Crystal  Symmetry  Functional  Result
Pb3Cu2I8  C2/m  r²SCAN+rVV10  Vzz(Cu) 8.14 ×10²¹ V/m²; Cu quadrupolar asymmetry parameter ηQ 0.00; unsigned quadrupole coupling constant (QCC) of Cu 43.3 MHz; position of the highest-frequency peak in the copper NQR spectrum 21.7 MHz
trigonal Gd6RuSi2S14  P3  DFT (r2SCAN)  Vzz(Ru) -0.34 ×10²¹ V/m²; Ru quadrupolar asymmetry parameter ηQ 0.08; unsigned quadrupole coupling constant (QCC) of Ru 3.80 MHz; position of the highest-frequency peak in the ruthenium NQR spectrum 1.14 MHz
Sr3La3Zn2RuO12  Cm  DFT (r2SCAN)  Vzz(Ru) 7.01 ×10²¹ V/m²; Ru quadrupolar asymmetry parameter ηQ 0.04; unsigned quadrupole coupling constant (QCC) of Ru 78.0 MHz; position of the highest-frequency peak in the ruthenium NQR spectrum 23.4 MHz
orthorhombic Y2(CO3)2(C2O4)·2H2O  Cmcm  r²SCAN+rVV10  Vzz(Y) 2.85 ×10²¹ V/m²; Y quadrupolar asymmetry parameter ηQ 0.33; Vzz(H) 3.55 ×10²¹ V/m²; H quadrupolar asymmetry parameter ηQ 0.14; unsigned quadrupole coupling constant (QCC) of H 0.245 MHz; position of the highest-frequency peak in the hydrogen NQR spectrum 0.192 MHz
tetragonal Nb2Ir2GaBi  I-42d  DFT (r2SCAN)  Vzz(Nb) -3.76 ×10²¹ V/m²; Nb quadrupolar asymmetry parameter ηQ 0.90; unsigned quadrupole coupling constant (QCC) of Nb 29.1 MHz; position of the highest-frequency peak in the niobium NQR spectrum 4.51 MHz; Vzz(Ga) -0.89 ×10²¹ V/m²; Ga quadrupolar asymmetry parameter ηQ 0.00
orthorhombic Pt5GaAl2  Pbam  DFT (r2SCAN)  Vzz(Ga) 5.80 ×10²¹ V/m²; Ga quadrupolar asymmetry parameter ηQ 0.87; unsigned quadrupole coupling constant (QCC) of Ga 24.0 MHz; position of the highest-frequency peak in the gallium NQR spectrum 13.4 MHz; Vzz(Al) 1.41 ×10²¹ V/m²; Al quadrupolar asymmetry parameter ηQ 0.41
orthorhombic NiPt3  Imm2  DFT (r2SCAN)  Vzz(Ni) 1.02 ×10²¹ V/m²; Ni quadrupolar asymmetry parameter ηQ 0.27; unsigned quadrupole coupling constant (QCC) of Ni 4.00 MHz; position of the highest-frequency peak in the nickel NQR spectrum 2.02 MHz
tetragonal CaRh2Zn2B  P4/mmm  DFT (r2SCAN)  Vzz(Ca) -1.87 ×10²¹ V/m²; Ca quadrupolar asymmetry parameter ηQ 0.00; unsigned quadrupole coupling constant (QCC) of Ca 1.84 MHz; position of the highest-frequency peak in the calcium NQR spectrum 0.395 MHz; Vzz(Rh) -3.94 ×10²¹ V/m²; Rh quadrupolar asymmetry parameter ηQ 0.96
tetragonal TmLuCu2O2Se2  P4mm  DFT (r2SCAN)  Vzz(Lu) 19.9 ×10²¹ V/m²; Lu quadrupolar asymmetry parameter ηQ 0.00; unsigned quadrupole coupling constant (QCC) of Lu 1680 MHz; position of the highest-frequency peak in the lutetium NQR spectrum 360 MHz; Vzz(Cu) -0.67 ×10²¹ V/m²; Cu quadrupolar asymmetry parameter ηQ 0.02
orthorhombic La7Co2Sn3  Cmmm  DFT (r2SCAN)  Vzz(Co) -8.83 ×10²¹ V/m²; Co quadrupolar asymmetry parameter ηQ 0.47; unsigned quadrupole coupling constant (QCC) of Co 89.7 MHz; position of the highest-frequency peak in the cobalt NQR spectrum 18.8 MHz
monoclinic LuBiO3  C2/c  DFT (r2SCAN)  Vzz(Bi) -51.1 ×10²¹ V/m²; Bi quadrupolar asymmetry parameter ηQ 0.45; unsigned quadrupole coupling constant (QCC) of Bi 521 MHz; position of the highest-frequency peak in the bismuth NQR spectrum 85.5 MHz
monoclinic Y2NiGa3  Cm  DFT (r2SCAN)  Vzz(Ni) -2.84 ×10²¹ V/m²; Ni quadrupolar asymmetry parameter ηQ 0.72; unsigned quadrupole coupling constant (QCC) of Ni 11.1 MHz; position of the highest-frequency peak in the nickel NQR spectrum 6.01 MHz
tetragonal La2CoInGa  P4/mmm  DFT (r2SCAN)  Vzz(La) 12.7 ×10²¹ V/m²; La quadrupolar asymmetry parameter ηQ 0.34; unsigned quadrupole coupling constant (QCC) of La 63.5 MHz; position of the highest-frequency peak in the lanthanum NQR spectrum 13.4 MHz; Vzz(Co) -15.1 ×10²¹ V/m²; Co quadrupolar asymmetry parameter ηQ 0.00
monoclinic LaCdB5O10  P2_1/c  DFT (r2SCAN)  Vzz(La) -14.5 ×10²¹ V/m²; La quadrupolar asymmetry parameter ηQ 0.64; unsigned quadrupole coupling constant (QCC) of La 72.4 MHz; position of the highest-frequency peak in the lanthanum NQR spectrum 14.8 MHz; Vzz(Cd) 7.40 ×10²¹ V/m²; Cd quadrupolar asymmetry parameter ηQ 0.75
orthorhombic TaNb14Pd  Cmmm  DFT (r2SCAN)  Vzz(Ta) 26.2 ×10²¹ V/m²; Ta quadrupolar asymmetry parameter ηQ 0.25; unsigned quadrupole coupling constant (QCC) of Ta 2006 MHz; position of the highest-frequency peak in the tantalum NQR spectrum 427 MHz; Vzz(Pd) 3.18 ×10²¹ V/m²; Pd quadrupolar asymmetry parameter ηQ 0.30
tetragonal VMoFe2  P4/mmm  DFT (r2SCAN)  Vzz(V) -1.14 ×10²¹ V/m²; V quadrupolar asymmetry parameter ηQ 0.00; unsigned quadrupole coupling constant (QCC) of V 1.43 MHz; position of the highest-frequency peak in the vanadium NQR spectrum 0.307 MHz; Vzz(Mo) 1.04 ×10²¹ V/m²; Mo quadrupolar asymmetry parameter ηQ 0.00
Cs2Tl3NpO6  C2/m  DFT (r2SCAN)  Vzz(Cs) 9.46 ×10²¹ V/m²; Cs quadrupolar asymmetry parameter ηQ 0.11; unsigned quadrupole coupling constant (QCC) of Cs 0.785 MHz; position of the highest-frequency peak in the cesium NQR spectrum 0.168 MHz; Vzz(Np) -35.2 ×10²¹ V/m²; Np quadrupolar asymmetry parameter ηQ 0.23
monoclinic Zn3Te2Se  Cc  r²SCAN+rVV10  Vzz(Se) 1.65 ×10²¹ V/m²; Se quadrupolar asymmetry parameter ηQ 0.29
tetragonal La2RuOsP2O2  P-4m2  DFT (r2SCAN)  Vzz(La) 1.39 ×10²¹ V/m²; unsigned quadrupole coupling constant (QCC) of La 6.90 MHz; position of the highest-frequency peak in the lanthanum NQR spectrum 1.46 MHz; Vzz(Ru) 6.50 ×10²¹ V/m²; Ru quadrupolar asymmetry parameter ηQ 0.00
rhombohedral Cs2SnNb6Cl18  R-3  r²SCAN+rVV10  Vzz(Cs) 2.83 ×10²¹ V/m²; Cs quadrupolar asymmetry parameter ηQ 0.00; unsigned quadrupole coupling constant (QCC) of Cs 0.234 MHz; position of the highest-frequency peak in the cesium NQR spectrum 0.050 MHz; Vzz(Sn) -0.63 ×10²¹ V/m²; Sn quadrupolar asymmetry parameter ηQ 0.00
tetragonal EuPb  P4/mmm  DFT (r2SCAN)  Vzz(Eu) -6.45 ×10²¹ V/m²; Eu quadrupolar asymmetry parameter ηQ 0.00; unsigned quadrupole coupling constant (QCC) of Eu 141 MHz; position of the highest-frequency peak in the europium NQR spectrum 42.2 MHz; Vzz(Pb) -51.6 ×10²¹ V/m²; Pb quadrupolar asymmetry parameter ηQ 0.00
orthorhombic MgCrO3  Pnma  r²SCAN+U  Vzz(Mg) -1.68 ×10²¹ V/m²; Mg quadrupolar asymmetry parameter ηQ 0.49; unsigned quadrupole coupling constant (QCC) of Mg 8.09 MHz; position of the highest-frequency peak in the magnesium NQR spectrum 2.33 MHz; Vzz(Cr) 6.08 ×10²¹ V/m²; Cr quadrupolar asymmetry parameter ηQ 0.91
orthorhombic Y3MgIr2PdZn2  Amm2  DFT (r2SCAN)  Vzz(Mg) -0.71 ×10²¹ V/m²; Mg quadrupolar asymmetry parameter ηQ 0.51; unsigned quadrupole coupling constant (QCC) of Mg 3.40 MHz; position of the highest-frequency peak in the magnesium NQR spectrum 0.976 MHz; Vzz(Pd) 6.49 ×10²¹ V/m²; Pd quadrupolar asymmetry parameter ηQ 0.95
monoclinic LiNiNpS3  P2_1/m  DFT (r2SCAN)  Vzz(Li) 0.10 ×10²¹ V/m²; Li quadrupolar asymmetry parameter ηQ 0.28; unsigned quadrupole coupling constant (QCC) of Li 0.093 MHz; position of the highest-frequency peak in the lithium NQR spectrum 0.047 MHz; Vzz(Ni) 3.68 ×10²¹ V/m²; Ni quadrupolar asymmetry parameter ηQ 0.84
hexagonal scandium monoselenide (ScSe)  P6_3/mmc  DFT (r2SCAN)  Vzz(Sc) 0.26 ×10²¹ V/m²; Sc quadrupolar asymmetry parameter ηQ 0.00; unsigned quadrupole coupling constant (QCC) of Sc 1.38 MHz; position of the highest-frequency peak in the scandium NQR spectrum 0.296 MHz; Vzz(Se) -0.18 ×10²¹ V/m²; Se quadrupolar asymmetry parameter ηQ 0.00
orthorhombic WNi3Pd2  Cmmm  DFT (r2SCAN)  Vzz(W) -4.40 ×10²¹ V/m²; W quadrupolar asymmetry parameter ηQ 0.20; Vzz(Pd) -3.30 ×10²¹ V/m²; Pd quadrupolar asymmetry parameter ηQ 0.67; unsigned quadrupole coupling constant (QCC) of Pd 52.6 MHz; position of the highest-frequency peak in the palladium NQR spectrum 14.7 MHz
cubic PbUF6  Fm-3m  r²SCAN+U  Vzz(Pb) -0.74 ×10²¹ V/m²; Pb quadrupolar asymmetry parameter ηQ 0.00; Vzz(F) 4.90 ×10²¹ V/m²; F quadrupolar asymmetry parameter ηQ 0.09
orthorhombic SrLaRu2O6  Pmn2_1  DFT (r2SCAN)  Vzz(Sr) -4.32 ×10²¹ V/m²; Sr quadrupolar asymmetry parameter ηQ 0.90; unsigned quadrupole coupling constant (QCC) of Sr 31.8 MHz; position of the highest-frequency peak in the strontium NQR spectrum 4.94 MHz; Vzz(La) -9.77 ×10²¹ V/m²; La quadrupolar asymmetry parameter ηQ 0.76
hexagonal Ag2NbVS4  P-6m2  DFT (r2SCAN)  Vzz(Ag) -18.8 ×10²¹ V/m²; Ag quadrupolar asymmetry parameter ηQ 0.00; Vzz(Nb) -4.76 ×10²¹ V/m²; Nb quadrupolar asymmetry parameter ηQ 0.09; unsigned quadrupole coupling constant (QCC) of Nb 36.8 MHz; position of the highest-frequency peak in the niobium NQR spectrum 6.13 MHz
tetragonal BaLa3Ag4  P4/mmm  DFT (r2SCAN)  Vzz(Ag) 3.26 ×10²¹ V/m²; Ag quadrupolar asymmetry parameter ηQ 0.43
C8H16Au2N8Ni  C2/m  r²SCAN+rVV10  Vzz(Ni) 6.55 ×10²¹ V/m²; Ni quadrupolar asymmetry parameter ηQ 0.04; unsigned quadrupole coupling constant (QCC) of Ni 25.7 MHz; position of the highest-frequency peak in the nickel NQR spectrum 12.8 MHz
monoclinic Ba2Sr4Pd  P2/m  DFT (r2SCAN)  Vzz(Ba) 4.87 ×10²¹ V/m²; Ba quadrupolar asymmetry parameter ηQ 0.80; unsigned quadrupole coupling constant (QCC) of Ba 27.8 MHz; position of the highest-frequency peak in the barium NQR spectrum 15.3 MHz; Vzz(Pd) 2.24 ×10²¹ V/m²; Pd quadrupolar asymmetry parameter ηQ 0.96